Calculated properties

1. SrMg5Sn2O (Cm): PBEsol unit cell volume (Z = 2) 382.1 Å³
2. ordered Sn0.125Ge0.25Si0.625 (Cm, No. 8): r²SCAN cell volume V (16 atoms) 358.0 Å³
3. Mn2CoSi (F-43m, No. 216): LDA unit cell volume 166.4 Å³, number of atoms in the cell 16
4. LiIn (Pm-3m, No. 221): LDA cell volume 35.22 Å³, number of atoms in the cell 2